DFT results

[SevenNet-l3i5 (machine-learned potential)] Cr₂InB₂ (Cmmm): unit cell volume = 113.4 Å³, number of atoms in the cell = 10